Simulation summary

| Compound | Space group | System | Method | Remark | Result |
|---|---|---|---|---|---|
| Ta<sub>2</sub>Bi<sub>4</sub>O<sub>11</sub> | P-1 | oxygen-site chlorine (Cl<sub>O</sub>), Wyckoff position 2i (0.09, 0.61, 0.12), at the chemical potential limit that most favours the defect | r2SCAN with HSE06 band edges | - | energy of formation for net charge +1 with the electron chemical potential at the VBM -0.10 eV; energy of formation for net charge 0 with the electron chemical potential at the VBM 3.19 eV; energy of formation for net charge -1 with the electron chemical potential at the VBM 6.01 eV |
| PtCuS<sub>4</sub> | C2/c | - | r2SCAN+rVV10 | may be too low, without LO-TO splitting | maximum phonon frequency 478 cm^-1 |
| AlLu<sub>4</sub>Mg<sub>3</sub> | P4/mmm | - | MS-B86bl | - | volume 24.7 Å³/atom |
| Rh<sub>2</sub>HfSc | Fm-3m | - | rev-vdW-DF2 | - | minimum optical phonon frequency ω<sub>min</sub> at the Γ point (imaginary modes negative) 130.6 cm^-1 |
| LaAsO<sub>4</sub> | I4<sub>1</sub>/amd | temperature: 300 | r2SCAN | - | lattice thermal conductivity κ<sub>L</sub> in the c direction at room temperature from the phonon BTE with the r2SCAN functional 11.74 W/mK |
| Cu<sub>2</sub>PrSi<sub>2</sub> | I4/mmm | - | r2SCAN | metallic, and in good metals electrons carry most of the heat | ratio of bulk to shear moduli (K/G) 1.49; v<sub>l</sub> 5.86 km/s; transverse elastic wave velocity v<sub>t</sub> 3.49 km/s; average speed of sound 3.86 km/s; Debye characteristic temperature 451 K; lower limit of lattice thermal conductivity 1.1 W/mK |
| amorphous Ge<sub>0.47</sub>Se<sub>0.31</sub>Te<sub>0.22</sub> | - | - | r2SCAN+rVV10 | a learned potential made the glass | constant-volume specific heat (harmonic approximation, 500 K) 0.283 J/(g K); constant-volume specific heat (harmonic approximation, 600 K) 0.285 J/(g K) |
| TlAgGeCl<sub>6</sub> | P312 | - | PBEsol | - | elastic stiffness c13 13.47 GPa; elastic stiffness c33 18.25 GPa; elastic stiffness c44 8.29 GPa; Voigt-Reuss-Hill Poisson ratio ν<sub>VRH</sub> 0.373; longitudinal sound velocity v<sub>l</sub> (polycrystalline) 2.578 km/s; polycrystalline shear wave velocity 1.159 km/s |
| AgIn5 | I4/mcm | - | PBEsol | - | polycrystalline shear modulus in the Voigt-Reuss-Hill approximation 10.11 GPa; aggregate Young's modulus Y (VRH) 28.43 GPa; elastic stiffness c11 72.00 GPa; elastic stiffness c12 36.03 GPa; elastic stiffness c13 40.36 GPa; elastic stiffness c33 78.98 GPa |
| Ga<sub>6</sub>CsSb<sub>7</sub> | P2<sub>1</sub> | - | r2SCAN+rVV10 | - | magnetization M 0.00 μ_B/atom |
| GaCoFeSi | F-43m | - | r2SCAN | - | Drude plasma energy ħΩ_p 3.78 eV; √⟨v_F²⟩ 5.41 ×10⁵ m/s; product of resistivity and mean free path 20.4 ×10⁻¹⁶ Ω m² |
| P-43m Cu3VSe4(110) on F-43m InSb(110) | - | - | r2SCAN+rVV10 | - | minimum interfacial distance 2.47 Å |
| V6Ga2C | I4/mmm | - | r2SCAN | - | V 3d orbital occupancy per atom 3.9; band center ε_3d − E<sub>F</sub> of occupied V states -1.79 eV; Ga 4s orbital occupancy per atom 1.2; band center ε_4s − E<sub>F</sub> of occupied Ga states -7.28 eV; Ga 4p orbital occupancy per atom 2.6; band center ε_4p − E<sub>F</sub> of occupied Ga states -2.93 eV |
| Cs2MgHF3 | Immm | - | r2SCAN shifted to the HSE06 gap | - | n<sub>a</sub>(589 nm) 1.61; refractive index n<sub>b</sub> at 589 nm 1.60; refractive index along the c axis at 589 nm 1.61 |
| AlInPd<sub>4</sub>Y<sub>2</sub> | P-3m1 | - | r2SCAN | - | EFG V<sub>zz</sub> (Y) -4.83 ×10²¹ V/m²; Y-site field-gradient asymmetry parameter 0.00; EFG V<sub>zz</sub> (In) 15.3 ×10²¹ V/m²; In-site field-gradient asymmetry parameter 0.00; In quadrupolar coupling constant C<sub>Q</sub> (absolute value) 286 MHz; highest nuclear quadrupole resonance frequency of indium 47.7 MHz |
| C<sub>4</sub>H<sub>8</sub>CuN<sub>2</sub>O<sub>4</sub> | P2<sub>1</sub>/c | at 4 GPa | PBEsol+D3(BJ) | - | magnetization M 0.05 μ_B/atom |
| BiNiTe | Pmn21 | - | r2SCAN | - | Drude plasma energy ħΩ_p 4.26 eV; √⟨v_F²⟩ 5.14 ×10⁵ m/s; product of resistivity and mean free path 14.9 ×10⁻¹⁶ Ω m²; plasma frequency along the direction where it is lowest 3.97 eV; maximum Drude plasma frequency 4.52 eV; ρλ product along the best axis 13.2 ×10⁻¹⁶ Ω m² |
| Zn<sub>2</sub>GeSiN<sub>4</sub> | I-42m | -3% [001] uniaxial strain | AM05 | - | total energy per atom referenced to zero strain 5.913 meV atom⁻¹; uniaxial tensile stress (negative in compression) -5.567 GPa |
| PaCrSb<sub>2</sub>O<sub>8</sub> | Cmmm | - | r2SCAN+U | - | volume 13.1 Å³/atom |
| WZr<sub>8</sub> | I4/mmm | -0.5% (001) biaxial strain | PBEsol | - | density of states within about 0.2 eV of the Fermi energy 1.540 states/eV per atom; total energy per atom referenced to zero strain 0.370 meV atom⁻¹; mean in-plane normal stress in the tension-positive convention -0.517 GPa |
| Ir<sub>6</sub>Ta<sub>7</sub>B<sub>8</sub> | P6/m | - | r2SCAN | - | incompressibility 323 GPa |
| C14H13N5O5 | P-1 | C vacancy, site 2i at 0.16 0.5 0.23, in equilibrium with the phases into which the crystal would decompose | r2SCAN+rVV10 with HSE06 band edges | Its formation energy is below zero at every Fermi level, so either the crystal takes up this defect in bulk, or a competing phase that would limit it isn't listed | formation energy (E<sub>F</sub> = E<sub>g</sub>/2) -0.24 eV |
| ZnBa<sub>2</sub>Si<sub>2</sub>O<sub>7</sub> | C2/c | holes | HSE06 + SOC | - | maximum PF/τ at room temperature 10 ×10¹⁰ W/(m K² s); maximum PF/τ at 600 K 16 ×10¹⁰ W/(m K² s); maximum PF/τ at 900 K 16 ×10¹⁰ W/(m K² s) |
| PbO<sub>2</sub> | C2/m | absolute temperature 300 K | r2SCAN | - | 50% quantile of the κ<sub>L</sub>-weighted phonon frequency distribution 49 cm^-1; 90% quantile of the κ<sub>L</sub>-weighted phonon frequency distribution 160 cm^-1 |